Simulation summary

[r²SCAN] ZrAl3-type MnPd3 (remark: not the ground state): volume of the unit cell (16 atoms) = 238.7 Å³